With r2SCANh, we obtain for KZn4(BO3)3 (P2/c, no. 13) a lattice constant a of 6.881 Å, a lattice constant b of 4.982 Å, a lattice constant c of 12.512 Å and a cell angle β of 92.88 degrees.
With r²SCAN, we obtain for V$_{2}$Se$_{3}$ (P1) a net magnetic moment of 0.80 μB per atom.
With r2SCAN+rVV10, we obtain for CaCdO$_{2}$H$_{2}$Cl$_{2}$ (P3m1) an electron mass (in the ab plane) of 0.42 m_e and an electron mass (along c) of 0.71 m_e.
Calculations on electrons trapped by the film itself in glassy O$_{0.6364}$La$_{0.1818}$Hf$_{0.1818}$ with HSE (remark: this method missed its lab check; a learned potential made the glass; only 3 of 6 sites gave a value; often inside a band) yield a standard deviation over sites of the vertical level above valence band (charge -1 to -2) of 0.15 eV.
Calculations on Y5Pd2Ag (I4/mcm) with r²SCAN yield a mean Bader basin volume (Y) of 19.5 Å³, a mean Bader basin volume (Pd) of 32.3 Å³ and a mean Bader basin volume (Ag) of 39.7 Å³.
Calculations on AlTaO4 (I41md) with HSE yield a calculated band gap of 4.31 eV.
With r2SCAN and r2SCAN+rVV10, we obtain for BaZnGeSe4 (Ama2) a highest polar longitudinal frequency of 305 cm-1.
Calculations on Al$_{4}$Si$_{3}$O$_{12}$ (I$\bar{4}$2d) (temperature: 300) with HSE yield a lattice thermal conductivity in its best direction at 300 K by the Boltzmann equation in HSE06 of 22.10 W/(m K), a mean lattice thermal conductivity with one isotope of each element at 300 K by the Boltzmann equation in HSE06 of 19.95 W/(m K), a share of the heat-carrying phonons' scattering that is by four-phonon collisions at 300 K by the Boltzmann equation in HSE06 of 1.6 %, a free path beyond which half of the heat is carried at 300 K by the Boltzmann equation in HSE06 of 82.4 nm, a lattice thermal conductivity along a at 300 K by the Boltzmann equation in HSE06 of 22.10 W/(m K) and a lattice thermal conductivity along b at 300 K by the Boltzmann equation in HSE06 of 22.10 W/(m K).
With r2SCAN+D3(BJ), we obtain for SbS2 (C2/m) (-1.5% biaxial strain in the (001) plane) a lattice constant a of 15.05 Å, a lattice constant b of 3.844 Å, a lattice constant c of 11.63 Å, a density of 4.369 g/cm³, a mean distance to the nearest neighbour of 2.333 Å and a shortest distance from S to its first shell of neighbours of 2.060 Å.
With r2SCAN+rVV10, we obtain for C$_{7}$H$_{6}$Cl$_{2}$OS (P2$_{1}$2$_{1}$2$_{1}$) a field gradient Vzz (O) of 15.9 ×10²¹ V/m², a field gradient's asymmetry (O) of 0.30, a quadrupole coupling size (O) of 9.82 MHz, a highest NQR line (O) of 2.89 MHz, a field gradient Vzz (S) of -18.8 ×10²¹ V/m² and a field gradient's asymmetry (S) of 0.20.
Calculations on Mg$_{4}$Sr$_{2}$Ba$_{2}$Si$_{3}$Ge (I4mm) with PET-OMAD-S (machine-learned potential) yield a lowest optical phonon at the zone centre (negative if imaginary) of 75.02 cm⁻¹.
Calculations on NpTl$_{2}$Li$_{2}$Te$_{4}$ (C2/m) with r2SCAN+rVV10 shifted to the HSE06 gap yield a refractive index at long wavelengths of 3.05, an electronic permittivity of 9.30, a refractive index at 589 nm of 3.06, a birefringence at long wavelengths of 0.136, a birefringence at 589 nm of 0.269 and an onset of direct absorption at 1 per μm of 1.51 eV.
With r²SCAN, we obtain for Na$_{2}$AsPS$_{4}$ (P1) (ε_[001] = +1%, uniaxial) a lowest optical phonon at the zone centre (negative if imaginary) of 61.73 cm⁻¹, a mean electronic relative permittivity of 4.842 and a long-wavelength refractive index (mean over directions) of 2.200.
With r²SCAN, we obtain for YMnC2 (Cmcm) an elastic constant (C44) of 66.4 GPa, an elastic constant (C55) of 157 GPa and an elastic constant (C66) of 96.1 GPa.
Calculations on the Al$_{4}$Ti$_{2}$Y (101) surface (I4/mmm) (top layer 2 Al, then Ti) with r²SCAN yield a moment within spheres of topmost atoms (Ti) of 1.03 μB.
Calculations on BiCaO$_{3}$ (R3) (temp. 600 K) with r²SCAN yield a cubic forces at classical thermal displacements percent of harmonic of 24, a four phonon percent of heat carrying phonons scattering of 14 and a tunnelling percent of conductivity of 28.